Simulation summary

Within DFT (r2SCAN), intermetallic IrSn2 (No. 12) is found to have a mean distance from the Sn site to its first shell of neighbours of 2.906 Å.